Calculated properties

crystal & symmetry & functional & Θ_D (elastic) [K] \\
\hline
Al5Ru6P & Immm & GGA-PBEsol & 536.1 \\